Simulation summary

Co3Ni8 [C2/m, No. 12] / HSE06 / magnetic moment 12.22 μB per formula unit
Mg2Ga2Se5 [P-3m1, No. 164] / rev-vdW-DF2 / total spin moment 0.00 μB/formula unit
CaMnF5 [C2/c, No. 15] / r2SCAN / magnetic moment 0.00 μB/formula unit
HfSe5 [Cmcm, No. 63] / r2SCAN / net magnetic moment 0.00 μB per formula unit
MgAl10O16 [C2/m] / r2SCAN / total magnetic moment 0.00 μB per formula unit
NaYSiSe4 [P21, No. 4] / r2SCAN+rVV10 / total magnetic moment per formula unit 0.00 μB
Ce2GeBr2 [P-3m1] / r2SCAN+D3(BJ) (remark: doubtful: the cell isn't fully relaxed; another spin order may be lower) / total magnetic moment 2.00 μB per formula unit
CrIr3 [Pm-3m, No. 221] / PBEsol / net magnetisation 1.12 μB per formula unit
AgCuO3 [Cc, No. 9] / r2SCAN / net magnetic moment 0.00 μB/formula unit
InGaO3 [R-3, No. 148] / HSE06 / net moment per formula unit 0.00 μB
NaTlW2O8 [I-4, No. 82] / r2SCAN / total spin moment per formula unit 0.00 μB
ZrNi12 [I4/mmm] / r2SCAN / total magnetic moment 6.02 μB per formula unit